- BeCd3Zn6S10 (beryllium cadmium zinc sulfide) (space group Pm, monoclinic): DFT-HSE06 volume of the unit cell 417.4 Å³, number of atoms in the cell 20, volume per atom 20.87 Å³
- Ti-Ag-Pt compound TiAg2Pt (space group P4/mmm, tetragonal): DFT-PBEsol unit-cell volume 64.28 Å³, number of atoms in the cell 4
- Sb5O7I (space group P21/c): BLYP (remark: it relaxed far from the starting structure) unit cell volume 1306 Å³, number of atoms in the cell 52
- YZrP2 (yttrium zirconium phosphide) (space group P4/mmm, tetragonal): DFT-PBEsol volume of the conventional unit cell 78.74 Å³, number of formula units Z 1, volume per atom 19.68 Å³
- FePt (space group R-3m): DFT-r2SCAN volume of the unit cell (hexagonal axes, 6 atoms) 83.75 Å³, volume per atom 13.96 Å³
- Ti2CuZnSi4 (titanium copper zinc silicide) (space group P-4m2, tetragonal): PET-OMAD-S (machine-learned potential) unit cell volume (Z = 1) 108.4 Å³
- TiPtS2Se2 (space group P2/m, monoclinic): PBE+D3(BJ) volume of the unit cell 118.5 Å³, number of atoms in the cell 6, volume per atom 19.75 Å³
- Pt2Ni3Si4 (platinum nickel silicide) (space group P3m1, trigonal): DFT-PBEsol conventional cell volume 123.9 Å³, number of atoms in the cell 9